At the r2SCAN+U level, MgMn2Sb4O12 (P1) shows a shear modulus of 34.8 GPa, a Young's modulus of 93.6 GPa, a Poisson ratio of 0.34, a density of 5.41 g/cm³, a hydrostatic bulk modulus of 89.8 GPa and a universal anisotropy index of 4.3.
According to r2SCAN+U, Co1 O6 Pt3 (Cmmm) has an electron mass (along c) of 1.3 m_e, an electron mass (along a) of 2.7 m_e and an electron mass (along b) of 4.7 m_e.
According to HSE06, lanthanum orthoantimonate (I41/a) (remark: doubtful) has a hole mass (harmonic mean over directions) of 1.209 m_e.
At the Boltzmann equation in r2SCAN+rVV10 level, SiTe (Cmc21) shows a share of the lattice thermal conductivity that is tunnelling between modes at 300 K by the Boltzmann equation in r2SCAN of 0.25 %, a ratio of the lattice thermal conductivity in r2SCAN with dispersion forces at 300 K in the best direction to that in the worst of 8.8, a lattice thermal conductivity in its worst direction at 300 K by the Boltzmann equation in r2SCAN of 1.58 W/(m K), a mean width of the phonons, as a share of their frequency, in r2SCAN with dispersion forces at 300 K of 0.8 % and a mean lattice thermal conductivity at 300 K by the Boltzmann equation in r2SCAN of 9.57 W/(m K).